2D heterostructure BiOCl/PtSeTe | r2SCAN+rVV10 with HSE06 band edges | CBO (BiOCl − PtSeTe) -0.937 eV
2D heterostructure BiI3/SnSe2 | r2SCAN+rVV10 with HSE06 band edges | CBO (BiI3 − SnSe2) 0.400 eV
Mo0.75W0.25Se2 on PtS2 | r2SCAN+rVV10 with HSE06 band edges | CBO (Mo0.75W0.25Se2 − PtS2) 0.442 eV
2D heterostructure ZrSe3/InSe | r2SCAN+rVV10 with HSE06 band edges | CBO (ZrSe3 − InSe) -0.479 eV
2D heterostructure GeSe/GeH | r2SCAN+rVV10 with HSE06 band edges | CBO (GeSe − GeH) -0.006 eV
2D heterostructure Mg(OH)2/Mo0.75W0.25Se2 | r2SCAN+rVV10 with HSE06 band edges | CBO (Mg(OH)2 − Mo0.75W0.25Se2) 2.81 eV
2D heterostructure WS2/GaTe | r2SCAN+rVV10 with HSE06 band edges | CBO (WS2 − GaTe) -0.270 eV
2D heterostructure CH/HfS3 | r2SCAN+rVV10 with HSE06 band edges (remark: unreliable, as it has next to no gap) | CBO (CH − HfS3) 3.55 eV
SrFI on WS2 | r2SCAN+rVV10 with HSE06 band edges | CBO (SrFI − WS2) 2.02 eV
GaSe on HfNCl | r2SCAN+rVV10 with HSE06 band edges | CBO (GaSe − HfNCl) 0.755 eV
2D heterostructure MoTeSe/GaS | r2SCAN+rVV10 with HSE06 band edges | CBO (MoTeSe − GaS) -0.643 eV
2D heterostructure MoSeTe/Mo0.75W0.25S2 | r2SCAN+rVV10 with HSE06 band edges | CBO (MoSeTe − Mo0.75W0.25S2) 0.626 eV
2D heterostructure WSi2N4/phosphorene | r2SCAN+rVV10 with HSE06 band edges | CBO (WSi2N4 − phosphorene) 0.851 eV
GaS on GeH | r2SCAN+rVV10 with HSE06 band edges | CBO (GaS − GeH) -0.359 eV
2D heterostructure MoS2/MgAl2S4 | r2SCAN+rVV10 with HSE06 band edges | CBO (MoS2 − MgAl2S4) -1.220 eV
ZnPS3 on PtSSe | r2SCAN+rVV10 with HSE06 band edges | CBO (ZnPS3 − PtSSe) 0.527 eV
MoTe2 on PtSSe | r2SCAN+rVV10 with HSE06 band edges | CBO (MoTe2 − PtSSe) 0.117 eV
2D heterostructure HfSe3/ZrS2 | r2SCAN+rVV10 with HSE06 band edges | CBO (HfSe3 − ZrS2) 0.326 eV
2D heterostructure WTeS/PtSeS | r2SCAN+rVV10 with HSE06 band edges | CBO (WTeS − PtSeS) 0.214 eV
WSi2N4 on PtSSe | r2SCAN+rVV10 with HSE06 band edges | CBO (WSi2N4 − PtSSe) 0.899 eV
SnSe2 on antimonene | r2SCAN+rVV10 with HSE06 band edges (remark: unreliable, as it has next to no gap) | CBO (SnSe2 − antimonene) -1.122 eV